tetragonal Tl₂CdSiSe₄ (I-42m) by r2SCAN+rVV10 => density 6.74 g/cm³, energy above competing phases -9 meV/atom, cohesive energy 3.31 eV/atom
orthorhombic FeSeS (Pmn2₁) by MACE-MPA-0 (machine-learned potential) => shear modulus (Hill average) 94.32 GPa, Young's modulus (Hill average) 230.1 GPa, highest zone-centre vibration of the computed cell 330.1 cm⁻¹, Poisson's ratio (Hill average) 0.220, longitudinal speed of sound in a polycrystal 6.487 km/s, transverse speed of sound in a polycrystal 3.888 km/s
trigonal LaGeTaO₆ (P312) by r2SCAN, static, by perturbation theory => powder-averaged static d 0.76 pm/V, largest static d for like polarisations 1.10 pm/V
rhombohedral Ba₂PbThO₆ (R-3) by r²SCAN => electronic permittivity by r2SCAN 4.55